Calculated properties

Crystal	Space group	Functional	Energy above competing phases [meV/atom]
ZnIn2SeS3	P21/m	r²SCAN	3